Simulation summary

At the DFT-r2SCAN level, Tl4MoO5 (R3) shows a formation energy per atom of -1.31 eV per atom.